Calculated properties

Calculations on CoIn2 [I4/mcm] with HSE06 (remark: doubtful) yield a density of electronic states g(E) within roughly 0.2 eV on either side of the Fermi level of 0.439 states/eV per atom, a modulus of rigidity (Hill average) of 48.01 GPa, a VRH Young's modulus of 124.7 GPa, an elastic stiffness c11 of 164.7 GPa, an elastic stiffness c12 of 67.89 GPa and an elastic stiffness c13 of 56.86 GPa.

Calculations on non-crystalline Sn$_{0.15}$As$_{0.5}$Te$_{0.35}$ with r²SCAN+rVV10 (remark: a learned potential made the glass; its conductivities tend to be high) yield a Cahill minimum lattice thermal conductivity at 300 K of 0.29 W m-1 K-1, a Cahill–Pohl κ$_{min}$ in the high-temperature limit of 0.29 W m-1 K-1, a compressional wave velocity of 2.42 km/s and a shear sound velocity of 1.30 km/s.

With r²SCAN+rVV10, we obtain for Al$_{2}$Se$_{2}$IBr [Cm] a hull distance of 21 meV atom⁻¹, an atomization energy per atom of 3.64 eV atom⁻¹, a crystallographic density D$_{x}$ of 3.82 g/cc and a heat of formation with spin-orbit effects included of -0.992 eV atom⁻¹.

With r²SCAN+U+rVV10 shifted to the HSE06 gap, we obtain for FeHCl4 [P21/m] a n(0) of 1.77, an electronic contribution to the dielectric constant of 3.13, a real refractive index (589 nm) of 1.85, a zero-frequency electronic birefringence Δn(0) of 0.120, a birefringence (λ = 589 nm) of 0.167 and a reciprocal dispersive power of 12.